r²SCAN+rVV10 gives Se$_2$SrZn (I$\bar{4}$2d) a hole effective mass in the lightest direction of 0.25 m_e, a highest hole effective mass in any crystal direction of 0.98 m_e, a magnitude of the exchange splitting of the valence band edge of 0.00 eV and a splitting between the top two valence bands at the VBM of 1.19 eV.